Computed values

* NbTiC<sub>2</sub> (P4/mmm): DFT-PBE conventional cell volume (Z = 1) 43.12 Å³, volume per atom 10.78 Å³
* MgAc<sub>2</sub>SiO<sub>6</sub> (P6<sub>3</sub>mc): DFT-r2SCAN conventional cell volume (Z = 2) 240.6 Å³, volume per atom 12.03 Å³